Calculated properties

K3Li2CuS3 (Pmmn); r²SCAN; total magnetic moment per atom 0.00 μ_B/atom
BiCaO₂I (Amm2, #38); r2SCAN+rVV10; total magnetic moment per atom 0.00 μ_B/atom
Ga₂RuLi (Fm3̄m, #225); r²SCAN; total magnetic moment per atom 0.00 μ_B/atom
Zr5Pd2Au8Zn5 (I4/mmm); GGA-PBE; total magnetic moment per atom 0.00 μ_B/atom
cubic ZrOS; r2SCAN+rVV10; total magnetic moment per atom 0.00 μ_B/atom
Zr₂HfO (C222₁, #20); r²SCAN; total magnetic moment per atom 0.00 μ_B/atom
CrSr₂S₃ (P4/nmm, #129); r²SCAN; total magnetic moment per atom 0.00 μ_B/atom
AlTl₃Se₄ (I4̄2m, #121); r2SCAN+rVV10; total magnetic moment per atom 0.00 μ_B/atom